{"formula": "Na2TeO3", "sg": "P2_1/c", "xc": "HSE06 hybrid DFT", "volume of the conventional unit cell [Å³]": 352.1, "number of formula units Z": 4}
{"formula": "Y2NiZn", "sg": "P4/mmm", "xc": "r2SCAN meta-GGA", "unit cell volume [Å³]": 83.21, "number of atoms in the cell": 4}